GGA-PBEsol run on La3Se4Y (Pm-3m, No. 221) finished: mean coefficient of linear thermal expansion at T = 300 K = 11.57 ppm/K, mean Gruneisen parameter ⟨γ⟩ (300 K) = 1.795, isobaric heat capacity Cp at T = 300 K = 199.60 J/(mol K), S(298.15 K) = 316.72 J/(mol K)
r²SCAN run on AsMgRh2 (P4/mmm, No. 123) finished: hull distance = 119 meV atom⁻¹, cohesive energy (E_coh) = 4.36 eV per atom, D(EF) = 0.34 per eV per atom, band-structure Sommerfeld coefficient γ_band = 3.20 mJ/(mol K²), calculated density = 8.88 g/cm3
r2SCAN, harmonic run on Sr2Ag2ZrS5 (C2/m) finished: upper edge divided by lower edge of the lowest-frequency gap in the r2SCAN phonon spectrum (set to 1 without a gap) = 1, ZPVE (r²SCAN) = 29.6 meV atom⁻¹, r²SCAN-calculated S_vib at 298 K = 372 J/(mol K)
PBEsol+DMFT run on HfMoP4Ta2 (P3m1, No. 156) finished: Sommerfeld coefficient = 5.176 mJ/(mol K²)
a learned potential, quasi-harmonic to first order, at constant pressure, on a structure that the potential relaxed and DFT didn't run on Ba2O6TeZn (Fm-3m, No. 225) finished: Cp at 300 K (MLIP) = 205 J/(mol K)
PET-OMat, harmonic, at constant volume, on a structure that the potential relaxed and DFT didn't run on ErO6SeY (Cc, No. 9) finished: constant-volume heat capacity CV at 298 K (MLIP, harmonic approximation) = 173.7 J/(mol K)
PBEsol+DMFT run on CoMo (P4/mmm, No. 123) finished: Sommerfeld coefficient = 3.460 mJ/(mol K²)
r2SCAN+rVV10 run on TbH2Br (R-3m) finished: lattice vibrational entropy at 50 K = 10.0 J/(mol K), lattice vibrational entropy at 100 K = 30.8 J/(mol K), lattice vibrational entropy at 200 K = 61.2 J/(mol K), lattice vibrational entropy at 298 K = 83.2 J/(mol K), lattice vibrational entropy at 600 K = 132.0 J/(mol K), lattice vibrational entropy at 1000 K = 176.4 J/(mol K)
PBEsol+DMFT run on Ca2Ni2Zn (Immm, No. 71) finished: Sommerfeld coefficient = 7.420 mJ/(mol K²)
r2SCAN+rVV10 run on amorphous Si0.81Sr0.19O0.62N0.79 (remark: a learned potential made the glass) finished: S_vib(300 K) = 1.67 k_B per atom, ZPE = 99.9 meV atom⁻¹
PBEsol+DMFT run on ErSiTi (P4/nmm, No. 129) finished: Sommerfeld coefficient = 8.010 mJ/(mol K²)
r²SCAN run on La2Rh3RuSb4 (P-4m2, No. 115) finished: hull distance = 18 meV atom⁻¹, cohesive energy (E_coh) = 4.94 eV per atom, D(EF) = 0.59 per eV per atom, band-structure Sommerfeld coefficient γ_band = 14.0 mJ/(mol K²), calculated density = 9.00 g/cm3, formation energy E_f calculated with spin–orbit coupling (SOC) = -0.869 eV per atom
r²SCAN run on Ca6In5 (Immm) finished: hull distance = 37 meV atom⁻¹, cohesive energy (E_coh) = 2.74 eV per atom, D(EF) = 0.52 per eV per atom, band-structure Sommerfeld coefficient γ_band = 13.5 mJ/(mol K²), calculated density = 4.03 g/cm3
r2SCAN+rVV10 run on amorphous Hf77Si23 oxynitride with 25% N (remark: a learned potential made the glass) finished: S_vib(300 K) = 2.26 k_B per atom, ZPE = 76.4 meV atom⁻¹
PBEsol+DMFT run on Pt4Ru5 (I4/mmm, No. 139) finished: Sommerfeld coefficient = 21.699 mJ/(mol K²)
r²SCAN run on BMo4Si (P4/mcc, No. 124) finished: hull distance = 92 meV atom⁻¹, cohesive energy (E_coh) = 5.87 eV per atom, D(EF) = 0.68 per eV per atom, band-structure Sommerfeld coefficient γ_band = 9.66 mJ/(mol K²), calculated density = 8.82 g/cm3
PBEsol+DMFT run on CoFeGaTi (F-43m, No. 216) finished: Sommerfeld coefficient = 1.608 mJ/(mol K²)
r²SCAN run on CuNiPdSn (I-4m2, No. 119) finished: hull distance = 53 meV atom⁻¹, cohesive energy (E_coh) = 4.19 eV per atom, D(EF) = 0.42 per eV per atom, band-structure Sommerfeld coefficient γ_band = 3.92 mJ/(mol K²), calculated density = 10.17 g/cm3, formation energy E_f calculated with spin–orbit coupling (SOC) = -0.210 eV per atom
PBEsol+DMFT run on Ni3Se4V (P-42m, No. 111), -1% equibiaxial strain in (001) finished: Sommerfeld coefficient = 40.904 mJ/(mol K²)
PET-MAD, harmonic, on a structure that the potential relaxed and DFT didn't run on Ir4Ge3 (P21/m) finished: ω_upper/ω_lower of the lowest phonon gap (MLIP, 1 if none) = 1.1, MLIP zero-point energy E_ZPE = 27.4 meV atom⁻¹, harmonic lattice entropy at 298 K from ML force field phonons = 256.2 J/(mol K)
r²SCAN run on HfZn16 (Cmcm, No. 63) finished: hull distance = 6 meV atom⁻¹, cohesive energy (E_coh) = 1.83 eV per atom, D(EF) = 0.22 per eV per atom, band-structure Sommerfeld coefficient γ_band = 8.7 mJ/(mol K²), calculated density = 8.08 g/cm3, formation energy E_f calculated with spin–orbit coupling (SOC) = -0.074 eV per atom
r²SCAN run on CaBiTiO5 (P21/c) finished: hull distance = 137 meV atom⁻¹, cohesive energy (E_coh) = 5.34 eV per atom, D(EF) = 0.15 per eV per atom, band-structure Sommerfeld coefficient γ_band = 2.88 mJ/(mol K²), calculated density = 4.91 g/cm3, formation energy E_f calculated with spin–orbit coupling (SOC) = -2.369 eV per atom
r²SCAN run on Cu2HfSi4Zr (P4mm, No. 99) finished: hull distance = 21 meV atom⁻¹, cohesive energy (E_coh) = 5.32 eV per atom, D(EF) = 0.35 per eV per atom, band-structure Sommerfeld coefficient γ_band = 6.64 mJ/(mol K²), calculated density = 6.92 g/cm3, formation energy E_f calculated with spin–orbit coupling (SOC) = -0.506 eV per atom
PBEsol+DMFT run on Sc2PdAg (Fm-3m) finished: Sommerfeld coefficient = 7.376 mJ/(mol K²)
r²SCAN run on Rh4Zn2InGa (P4/mmm) finished: hull distance = 6 meV atom⁻¹, cohesive energy (E_coh) = 4.33 eV per atom, D(EF) = 0.29 per eV per atom, band-structure Sommerfeld coefficient γ_band = 5.52 mJ/(mol K²), calculated density = 10.68 g/cm3
r²SCAN run on Co2PdPt8 (C2/m, No. 12) finished: hull distance = 23 meV atom⁻¹, cohesive energy (E_coh) = 5.46 eV per atom, D(EF) = 0.94 per eV per atom, band-structure Sommerfeld coefficient γ_band = 24.3 mJ/(mol K²), calculated density = 18.39 g/cm3, formation energy E_f calculated with spin–orbit coupling (SOC) = -0.083 eV per atom
r²SCAN run on Pd3V (I4/mmm, No. 139) finished: hull distance = 0.0 meV atom⁻¹, cohesive energy (E_coh) = 4.52 eV per atom, D(EF) = 0.98 per eV per atom, band-structure Sommerfeld coefficient γ_band = 9.28 mJ/(mol K²), calculated density = 10.55 g/cm3
r2SCAN+rVV10 run on As4GeHg2Si (I-4, No. 82) finished: lattice vibrational entropy at 50 K = 61.6 J/(mol K), lattice vibrational entropy at 100 K = 130.4 J/(mol K), lattice vibrational entropy at 200 K = 235.2 J/(mol K), lattice vibrational entropy at 298 K = 306.4 J/(mol K), lattice vibrational entropy at 600 K = 440.8 J/(mol K), lattice vibrational entropy at 1000 K = 541.6 J/(mol K)
r2SCAN+rVV10 run on Bi6Ca5Sr (P2/m, No. 10) finished: hull distance = 81 meV atom⁻¹, cohesive energy (E_coh) = 3.23 eV per atom, D(EF) = 0.27 per eV per atom, band-structure Sommerfeld coefficient γ_band = 7.6 mJ/(mol K²), calculated density = 6.86 g/cm3, formation energy E_f calculated with spin–orbit coupling (SOC) = -0.870 eV per atom
r2SCAN+rVV10 run on AsBa6Cl3S2 (C2/m, No. 12) finished: hull distance = 2 meV atom⁻¹, cohesive energy (E_coh) = 4.47 eV per atom, D(EF) = 0.34 per eV per atom, band-structure Sommerfeld coefficient γ_band = 9.6 mJ/(mol K²), calculated density = 4.50 g/cm3
r2SCAN+rVV10 run on RbCu2OsCl8 (P-1) finished: hull distance = 49 meV atom⁻¹, cohesive energy (E_coh) = 3.34 eV per atom, D(EF) = 0.16 per eV per atom, band-structure Sommerfeld coefficient γ_band = 4.6 mJ/(mol K²), calculated density = 3.79 g/cm3, formation energy E_f calculated with spin–orbit coupling (SOC) = -0.996 eV per atom
r2SCAN, harmonic run on N4Sc3Ti2 (C2/m, No. 12) finished: upper edge divided by lower edge of the lowest-frequency gap in the r2SCAN phonon spectrum (set to 1 without a gap) = 1.07, ZPVE (r²SCAN) = 70.2 meV atom⁻¹, r²SCAN-calculated S_vib at 298 K = 137.7 J/(mol K)